Calculated properties

crystal & symmetry & case & theory & result \\
\hline
tetragonal HfZrBi$_{4}$ & I422, No. 97 & - & r2SCAN+rVV10 & density of states at the Fermi level with spin-orbit coupling 0.41 per eV per atom \\
orthorhombic BaYFeO$_{4}$ & Pnma, No. 62 & - & r2SCAN+U & average on-site IFC (Ba) 107 N/m; average on-site IFC (Y) 240 N/m; average on-site IFC (Fe) 262 N/m; average on-site IFC (O) 152 N/m \\
cubic Ba$_{2}$ZrSnO$_{6}$ & Fm$\bar{3}$m, No. 225 & T = 300 K & r2SCAN meta-GGA & median heat-carrier MFP 14 nm; κ-weighted median phonon speed 3.3 km s⁻¹; τ$_{median}$ of heat-conducting phonons 6.1 ps \\
LaMg8Zn4 & I4/mmm & - & r2SCAN meta-GGA & average Bader volume of La 27.9 Å³; average Bader volume of Mg 9.9 Å³; average Bader volume of Zn 37.0 Å³ \\